Calculated properties

When Co₅Al in No. 189 is calculated with r2SCAN, the modulus of rigidity is 79 GPa and the modulus of elasticity in tension is 210 GPa.
We ran r2SCAN on Mg₄InSn₅ in No. 123 and found that its real dielectric function ε1(633 nm) is -23 and its imaginary part of the dielectric function at 633 nm is 27.
We ran r2SCAN on antimony dioxide (SbO₂) in No. 52 (remark: has imaginary modes; without LO-TO splitting) and found that its ω_max(Γ) is 822 cm⁻¹.
We ran r2SCAN on IrSiTe in No. 14 and found that its Fröhlich polaron constant α of conduction electrons is 0.332, its stabilisation energy of the electron polaron is 12 meV, its effective mass of the electron polaron is 1.3 m₀, its valence-band Fröhlich constant is 0.194, its Eb (hole polaron) is 7.2 meV and its hole-polaron mass m_pol is 0.38 m₀.
When MoSb2Se in P21/c is calculated with r2SCAN, the DOS at the Fermi level is 0.22 per eV per atom.
When CaLa₂Te₄ in No. 122 is calculated with r2SCAN, the bulk elastic modulus is 45 GPa.
We ran r2SCAN on migration of the gold interstitial in rutile titanium(IV) oxide (charge state +3) (remark: The test that the top is a first-order saddle didn't settle) and found that its migration barrier height along [0 0 1] is 0.87 eV and its Em (3D, upper bound) is 1.12 eV.
When BiCr₄Se₈ in No. 166 is calculated with r2SCAN, the electronic density of states N(EF) with SO coupling is 0.38 per eV per atom.
When LiCuF₅ in No. 15 is calculated with r2SCAN, the me* along [101] is 0.67 m₀, the me* along [101̄] is 2.7 m₀ and the b-axis electron effective mass is 19 m₀.
We ran r2SCAN+rVV10 on digallium trisulfide (Ga₂S₃) in No. 8 (300 K) and found that its κL along a is 3.9 W/mK, its lattice thermal conductivity along the b axis is 17 W/mK and its c-axis lattice thermal conductivity is 4.9 W/mK.
We ran HSE06 on MnTiO₄ in No. 66 and found that its calculated Eg is 3.25 eV.
When ZnInGaSe₃S in No. 1 (300 K) is calculated with r2SCAN+rVV10, the phonon frequency at which cumulative κ_lat reaches 50% of the total is 37 cm⁻¹ and the phonon frequency at which cumulative κ_lat reaches 90% of the total is 64 cm⁻¹.